First-principles data

formula & symmetry & case & theory & remark & result & measured \\
\hline
Pmc21 AlInN2(110) [wurtzite (10-10)] on P4/nmm BiOI(001) & - & - & r2SCAN+rVV10 & - & ideal work of separation 0.37 J/m²; shortest interatomic distance across the interface 3.09 Å; interface dipole potential step ΔV 0.45 eV & - \\
calcium-ferrite-type CaGa$_{2}$O$_{4}$ & Pnma, No. 62 & (0 0 1) facet, top layer O, then O and 2 Ga, from the bulk band edges & DFT-r2SCAN & - & surface ionization potential 5.58 eV & - \\
ScZr$_{4}$Cu & P4/mmm, No. 123 & - & DFT-r2SCAN & - & d$_{NN}$(Zr–Cu) 2.84 Å; minimum Zr–Zr interatomic distance 3.15 Å; minimum Sc–Sc interatomic distance 3.21 Å & - \\
C$_{8}$H$_{8}$OS$_{2}$ & P$\bar{1}$, No. 2 & - & G0W0+BSE & - & E$_{b}$^exc of the direct-exciton ground state 1.093 eV; energy of the first bright exciton 2.919 eV; refractive index n at 589 nm with electron-hole interaction 1.960 & - \\
CsNaBr2 & P4/nmm & - & DFT-r2SCAN & - & ΔE$_{f}$ -1.98 eV per atom & - \\
amorphous S$_{0.68}$Sb$_{0.32}$ & - & - & r2SCAN+rVV10 & a learned potential made the glass; its conductivities tend to be high & glass-limit thermal conductivity at 300 K from Cahill's formula 0.35 W/mK; Cahill minimum lattice thermal conductivity κ$_{min}$ at high temperature 0.35 W/mK; longitudinal speed of sound 2.71 km/s; transverse sound velocity 1.48 km/s & - \\
CaCuO2 & P21/m & at 2 GPa & DFT-PBEsol & - & mean atomic volume 12.0 Å³ per atom & - \\
K$_{2}$Cd(CO$_{3}$)$_{2}$ & R$\bar{3}$m, No. 166 & - & DFT-r2SCAN & - & ΔE$_{f}$ -1.73 eV per atom & - \\
Mn$_{2}$NF & P4/nmm, No. 129 & - & DFT-r2SCAN & - & mean atomic volume 10.8 Å³ per atom & - \\
ordered CdSe$_{0.25}$S$_{0.75}$ & Pmn2$_{1}$, No. 31 & lithium dopant on a cadmium site, lattice site 2a (0 0.16 0), growth environment most favourable for its incorporation & r2SCAN+rVV10 with HSE06 band edges & further charges may be stable & charge-state +1 formation energy (E$_{F}$ at the VB maximum) 1.32 eV; charge-state 0 formation energy (E$_{F}$ at the VB maximum) 1.14 eV; charge-state -1 formation energy (E$_{F}$ at the VB maximum) 1.46 eV & - \\
ordered Cd$_{0.75}$Mg$_{0.25}$Se & I$\bar{4}$2m, No. 121 & - & DFT-HSE06 & - & ΔE$_{f}$ -0.93 eV per atom & - \\
NiCuSb$_{2}$ & P$\bar{3}$m1, No. 164 & - & DFT-r2SCAN & - & superconducting critical temperature T$_{c}$ at μ* = 0.10 0.00 K; superconducting critical temperature T$_{c}$ at μ* = 0.16 0.00 K & - \\
ordered In$_{0.25}$Ga$_{1.75}$O$_{3}$ & P$\bar{1}$, No. 2 & - & DFT-r2SCAN & - & pressure coefficient of the highest-frequency mode 5.2 cm-1/GPa; mode gamma of the highest-energy phonon 1.17; γ$_{min}$ for phonon modes with ω ≥ 50 cm-1 -0.95; B$_{0}$ 173 GPa & - \\
Ti$_{6}$CoNi$_{5}$ & C2/m, No. 12 & - & DFT-r2SCAN & - & volume scaling exponent of the magnetic moment 1.77; bulk modulus (K) 163 GPa & - \\
WMo5 & Cmmm & - & DFT-r2SCAN & - & theoretical bandgap energy 0.00 eV & - \\
Ti$_{2}$Pd$_{2}$AlSb & I$\bar{4}$2d, No. 122 & antimony vacancy & r2SCAN with HSE06 band edges & - & ε(+/0) − E$_{v}$ 0.54 eV; E$_{c}$ − ε(+/0) 0.33 eV; ε(0/-) − E$_{v}$ 0.66 eV; E$_{c}$ − ε(0/-) 0.21 eV; ε(-/2-) − E$_{v}$ 0.80 eV; E$_{c}$ − ε(-/2-) 0.07 eV & - \\
HfB$_{12}$ & Fm$\bar{3}$m, No. 225 & - & DFT-r2SCAN & - & upper limit of the phonon spectrum 1112 cm⁻¹; DOS-weighted average phonon frequency ω$_{av}$ 636 cm⁻¹; Debye temperature from the mean lattice vibrational frequency 1221 K; largest gap in the vibrational density of states (VDOS) 69 cm⁻¹; vibrational zero-point energy 118.4 meV per atom; isochoric specific heat capacity (298 K) 0.532 J/(g K) & - \\
Sr$_{6}$Ge$_{2}$ON & Fm$\bar{3}$m, No. 225 & - & r2SCAN+rVV10 & - & plasma energy 2.32 eV; root-mean-square Fermi velocity 3.16 ×10⁵ m/s; resistivity–mean free path product (ρλ) 33.3 ×10⁻¹⁶ Ω m² & - \\
Rb$_{2}$K$_{2}$HgBi$_{2}$ & R$\bar{3}$m, No. 166 & - & r2SCAN+rVV10 & - & ΔE$_{f}$ -0.47 eV per atom & - \\
Al$_{5}$Se$_{8}$ & F$\bar{4}$3m, No. 216 & (1 0 0) facet & DFT-r2SCAN & - & specific surface energy 0.11 J/m² & - \\
La$_{3}$Ti$_{2}$N$_{6}$ & I4/mmm, No. 139 & - & DFT-r2SCAN & - & plasma energy 2.30 eV; root-mean-square Fermi velocity 3.58 ×10⁵ m/s; resistivity–mean free path product (ρλ) 35.5 ×10⁻¹⁶ Ω m²; min. plasma freq. 0.16 eV; Drude plasma energy (maximum over directions) 2.81 eV; ρλ along the most favorable axis 23.7 ×10⁻¹⁶ Ω m² & - \\
NaAgZnF$_{4}$ & Imma, No. 74 & fluorine vacancy, Wyckoff site 8i, x = 0.23, y = 0.25, z = 0.04 & r2SCAN with HSE06 band edges & - & zero-phonon transition energy for hole capture by the q = -1 defect 2.58 eV & - \\
CrCoAs$_{2}$ & Pmn2$_{1}$, No. 31 & - & DFT-r2SCAN & metallic, and in good metals electrons carry most of the heat & K/G 1.55; speed of sound (longitudinal) 5.02 km/s; transverse elastic wave velocity v$_{t}$ 2.95 km/s; average sound velocity 3.27 km/s; Debye temperature T$_{D}$ 394 K; minimum lattice thermal conductivity 0.99 W/mK & - \\
atokite (Pd$_{3}$Sn) & - & holes in the valence band & r2SCAN + spin-orbit coupling & The undoped crystal's own electrons and holes change the coefficient by 10 μV/K or more up to 10²¹ per cm³ at 300 K, up to 10²¹ at 600 K and up to 10²¹ at 900 K, and the second set's often at heavier doping and lower temperature too. Those values hang on the overlap, and on giving electrons and holes the same relaxation time & thermoelectric power (TEP) at 300 K with doping of 1e+18 per cubic centimetre 43 μV/K; thermoelectric power (TEP) at 300 K with doping of 1e+19 per cubic centimetre 43 μV/K; thermoelectric power (TEP) at 300 K with doping of 1e+20 per cubic centimetre 43 μV/K; thermoelectric power (TEP) at 300 K with doping of 1e+21 per cubic centimetre 41 μV/K & - \\
NbVPd$_{14}$ & P4/mmm, No. 123 & - & DFT-r2SCAN & - & Nb 4d PDOS at E$_{F}$ (states/eV/Nb atom) 0.65; V 3d PDOS at E$_{F}$ (states/eV/V atom) 1.39; Pd 4d PDOS at E$_{F}$ (states/eV/Pd atom) 0.78 & - \\
Cu$_{7}$Si & Fm$\bar{3}$m, No. 225 & nitrogen interstitial defect & DFT-r2SCAN & sensitive to the k-mesh & binding energy E$_{b}$ of one inserted N atom -1.49 eV & - \\
ordered YSe$_{1.75}$S$_{0.25}$ & P1, No. 1 & - & DFT-r2SCAN & - & average Bader volume of Y 14.9 Å^3; average Bader volume of Se 26.7 Å^3; average Bader volume of S 28.0 Å^3 & - \\
Cs$_{2}$PuBrCl$_{5}$ & Cm, No. 8 & - & HSE06+SOC & - & maximum spin magnetic moment on a single atom 3.651 μB; maximum absolute m$_{orb}$ over all atomic sites 4.169 μB & - \\
Y$_{2}$AlB$_{2}$ & Cmmm, No. 65 & - & DFT-r2SCAN & - & unscreened Drude plasma frequency ħω_p 3.64 eV; smallest principal value of unscreened ħω_p 2.96 eV; energy of the lowest plasmon mode 16.04 eV; solar-weighted absorptance of an optically thick sample 51 %; daylight transmission at 10 nm thickness 28 %; hyperbolic bandwidth 0.00 eV & - \\
LaGa$_{2}$ & P6/mmm, No. 191 & keeping the CaGa$_{2}$ lattice & DFT-HSE06 & doubtful: it relaxed to a cell whose proportions differ from the given one's by over 8% & theoretical bandgap energy 0.00 eV & unstrained LaGa2 (P6/mmm): band gap = 0 eV (a metal, no gap) \\
CdIn$_{4}$Sb$_{4}$Se & R3m, No. 160 & (11$\bar{2}$0) facet & r2SCAN+rVV10 & - & surface ionization potential 4.90 eV & - \\
Pd3ZnIn2 & P4/mmm & Ni substituting for Pd (next to 4 In, 6 Pd and 4 Zn), 1 in 12 & DFT-r2SCAN & - & D(E) averaged from about 0.4 eV below to about 0.4 eV above E$_{F}$ 0.366 states/eV per atom & - \\